Formula & Symmetry & Case & Method & Remark & Result \\
\hline
Ca$_{9}$Sn$_{5}$ & #148 & - & r2SCAN & - & average Bader volume of Ca 17.2 Å3; average Bader volume of Sn 58.9 Å3 \\
Rh2PdZn3 & P4/mmm & at 12 GPa & PBEsol+DMFT & - & largest long-lived d-shell local moment in the paramagnetic state 0.056 μ_B; largest instantaneous d-electron local moment 1.027 μ_B; mass enhancement m*/m 1.114 \\
RuO$_{2}$ & #205 & O–Ru exchange defect, charge: 0 & r2SCAN & ends as another defect, in which an exchanged atom lies far from the site that it was given & close anti-site pair energy 6.91 eV \\
ScZrZn$_{6}$ & #38 & - & r2SCAN & - & lightness in the CIE L*a*b* color space 78; a* (CIELAB colour) 1; CIELAB b* (+ yellow, − blue) 4; C*$_{ab}$ 4 \\
Nb$_{2}$CAs MAX phase & - & - & r2SCAN & - & Drude plasma frequency 5.1 eV; ⟨v_F²⟩^(1/2) 0.66 ×10⁶ m/s; N_↑(E$_{F}$) + N_↓(E$_{F}$) 0.33 per eV per atom; λ$_{e}$-ph 0.44; electron-phonon coupling parameter for transport 0.46; phonon energy ħω where cumulative λ$_{tr}$(ω) reaches λ$_{tr}$/2 24 meV \\
Sr$_{3}$Se$_{2}$S & #71 & free holes & r2SCAN with spin–orbit coupling & - & (PF/τ)_max (300 K) 6.5 ×10¹⁰ W/(m K² s); (PF/τ)_max (600 K) 20 ×10¹⁰ W/(m K² s); (PF/τ)_max (900 K) 38 ×10¹⁰ W/(m K² s) \\
Ti$_{2}$Ag(100) slab & #139 & thickness t = 4.4 Å & HSE06 & - & density of electronic states g(E) within roughly 0.2 eV on either side of the Fermi level 0.657 states/eV per atom \\
Y$_{10}$NiSb$_{5}$ & #26 & - & r2SCAN+rVV10 & - & Y 4d partial density of states at the Fermi level per eV per Y atom 0.73; Ni 3d partial density of states at the Fermi level per eV per Ni atom 0.34; Sb 5s partial density of states at the Fermi level per eV per Sb atom 0.008; Sb 5p partial density of states at the Fermi level per eV per Sb atom 0.072 \\
CaAlO(BO3) & Ccc2 & - & r2SCAN & - & net magnetization 0.00 μB/atom \\
Ag4Ni3Sb2O10 & C2/m & at 600 K & r2SCAN+U & - & median MFP of heat-carrying phonons 45 nm; median v$_{g}$ of heat-carrying phonons 3.4 km s⁻¹; median τ of heat-carrying phonons 15 ps \\
Cd$_{2}$HgZnSe$_{3}$S & #25 & +2.4% (001) biaxial strain & HSE06 & - & volume per atom 27.0 Å^3/atom \\
Ba$_{3}$Al$_{2}$Ge$_{3}$ & #62 & - & r2SCAN & - & formation energy -0.53 eV atom⁻¹ \\